chalcopyrite CuBS₂, mobile electrons by HSE06 + SOC => thermopower at 300 K for a doping level of 1e+18 cm⁻³ -383 μV/K, thermopower at 300 K for a doping level of 1e+19 cm⁻³ -195 μV/K, thermopower at 300 K for a doping level of 1e+20 cm⁻³ -60 μV/K, thermopower at 300 K for a doping level of 1e+21 cm⁻³ -38 μV/K